{"compound": "VSi₂", "space_group": "I4/mmm, No. 139", "method": "DFT-PBEsol", "volume of the unit cell (Z = 2) [Å³]": 75.12}
{"compound": "LaOs₂", "space_group": "P6₃/mmc, No. 194", "method": "PET-MAD (a learned potential that was trained on r²SCAN), at its own relaxed structure and not DFT's", "volume of the conventional unit cell [Å³]": 228.4, "number of atoms in the cell": 12, "volume per atom [Å³]": 19.03}
{"compound": "BiSc₆Se₂S₃", "space_group": "C2/m, No. 12", "method": "DFT-r2SCAN", "cell volume (Z = 2) [Å³]": 480.5, "volume per atom [Å³]": 20.02}
{"compound": "Th₂Mo₂C₃", "space_group": "C2/m, No. 12", "method": "DFT-PBEsol", "unit-cell volume (14 atoms) [Å³]": 219.0}
{"compound": "TiSiO₄", "space_group": "F4̄3m, No. 216", "method": "PET-OMat-S (machine-learned potential)", "unit cell volume [Å³]": 503.4, "number of formula units Z": 4}
{"compound": "Ru₂IrNi", "space_group": "P6̄m2, No. 187", "method": "DFT-PBEsol", "volume of the unit cell (4 atoms) [Å³]": 51.73, "volume per atom [Å³]": 12.93}
{"compound": "Rh₂GaB₂", "space_group": "I4/mmm, No. 139", "method": "DFT-r2SCAN", "unit cell volume [Å³]": 110.8, "number of atoms in the cell": 10}
{"compound": "Cu₂FeGeS₄", "space_group": "I4̄, No. 82", "method": "DFT-r2SCAN", "cell volume V (Z = 2) [Å³]": 295.2, "volume per atom [Å³]": 18.45}
{"compound": "Mg₅O₄F₂", "space_group": "P3̄m1, No. 164", "method": "r²SCAN+rVV10", "unit cell volume (11 atoms) [Å³]": 107.1}
{"compound": "Pd₅Au₄", "space_group": "C2/m, No. 12", "method": "DFT-r2SCAN", "unit cell volume [Å³]": 288.7, "number of atoms in the cell": 18, "volume per atom [Å³]": 16.04}
{"compound": "Ra₃ZnNb₂O₉", "space_group": "P3̄m1, No. 164", "method": "DFT-r2SCAN", "unit cell volume (Z = 1) [Å³]": 214.8, "volume per atom [Å³]": 14.32}
{"compound": "Cu₃TiF₈", "space_group": "C222, No. 21", "method": "r²SCAN+U", "volume of the conventional unit cell [Å³]": 331.0, "number of atoms in the cell": 24}
{"compound": "TaWV₂C₄", "space_group": "C2/m, No. 12", "method": "DFT-r2SCAN", "unit cell volume (16 atoms) [Å³]": 158.2}
{"compound": "SrPt₂Al", "space_group": "Pnma, No. 62", "method": "DFT-r2SCAN", "volume of the conventional unit cell (16 atoms) [Å³]": 339.5}
{"compound": "KClF₂", "space_group": "C2/m, No. 12", "method": "DFT-r2SCAN", "volume of the unit cell [Å³]": 169.3, "number of atoms in the cell": 8}
{"compound": "InAgTi₂O₆", "space_group": "I4̄2m, No. 121", "method": "DFT (LDA)", "conventional cell volume [Å³]": 213.8, "number of atoms in the cell": 20, "volume per atom [Å³]": 10.69}
{"compound": "ZrMoGe₂Sb₂", "space_group": "P4mm, No. 99", "method": "optB86b-vdW", "unit cell volume (Z = 1) [Å³]": 117.9}
{"compound": "NbPt₂Al₅", "space_group": "Fmmm, No. 69", "method": "r²SCAN+rVV10+SOC", "volume of the conventional unit cell [Å³]": 485.2, "number of formula units Z": 4}
{"compound": "PaSc3OsPt3Sb4", "space_group": "R3m", "method": "DFT-r2SCAN", "unit cell volume (hexagonal axes, 36 atoms) [Å³]": 799.9, "volume per atom [Å³]": 22.22}
{"compound": "Cs₃NaFe₁₂O₂₀", "space_group": "Fm3̄, No. 202", "method": "r²SCAN+U", "cell volume V [Å³]": 2369, "number of formula units Z": 4, "volume per atom [Å³]": 16.45}
{"compound": "Bi₁₂RhTa₂TcO₂₈", "space_group": "P1, No. 1", "method": "DFT-HSE06", "volume of the conventional unit cell [Å³]": 653.8, "number of atoms in the cell": 44}
{"compound": "Ni₃SnGe", "space_group": "R3̄m, No. 166", "method": "DFT-r2SCAN", "cell volume V (hexagonal axes, 30 atoms) [Å³]": 423.0}
{"compound": "Ti₃Se", "space_group": "Cmcm, No. 63", "method": "DFT-r2SCAN", "unit cell volume [Å³]": 260.5, "number of formula units Z": 4}
{"compound": "Hf₃TiAl₈", "space_group": "R3m, No. 160", "method": "DFT-r2SCAN", "unit cell volume (hexagonal axes, 36 atoms) [Å³]": 604.8, "volume per atom [Å³]": 16.80}